Computed values

Sc2CuAl (P4/mmm), (001) surface, ending in Sc over Al
functional: r²SCAN
E_vac − EF: 3.5 eV

Ti3O (P312), (11-23)-oriented surface, terminated by 3 Ti over 2 O
functional: r²SCAN
E_vac − EF: 3.8 eV

Sc8C2N3 (C2/m), (110)-oriented surface, terminated by 2 Sc over CN
functional: r²SCAN
E_vac − EF: 3.2 eV

La3NiSi3 (Imm2), (011)-oriented surface, terminated by La over Si and Si
functional: r²SCAN
E_vac − EF: 2.4 eV

LaPt3Ga4 (P4/mmm), (100)-oriented surface, terminated by LaPtGa2 over Pt2Ga2
functional: r²SCAN
E_vac − EF: 3.8 eV

LaAu3Si (I4mm), (101)-oriented surface, terminated by Au over Si
functional: r²SCAN
E_vac − EF: 4.5 eV

La2WMoC3 (Cm), (010)-oriented surface, film 6.8 angstroms in thickness
functional: r²SCAN
E_vac − EF: 2.8 eV

RhPtGe2 (Pmn21), (010)-oriented surface, film 11.1 angstroms in thickness
functional: r²SCAN
E_vac − EF: 4.8 eV

HfTiSi (P4/nmm), (100)-oriented surface, film 11.2 angstroms in thickness
functional: r²SCAN
E_vac − EF: 3.9 eV

Ni2NbSn (Fm-3m), (111)-oriented surface, terminated by half a layer of Sn over Ni
functional: r²SCAN
E_vac − EF: 4.8 eV

LaRu3Si2 (P6/mmm), (0001)-oriented surface, terminated by 3 Ru over LaSi2
functional: r²SCAN
E_vac − EF: 4.1 eV

DyCoIn5 (P4/mmm), (112)-oriented surface, terminated by 2 In over DyCoIn
functional: r²SCAN
E_vac − EF: 4.2 eV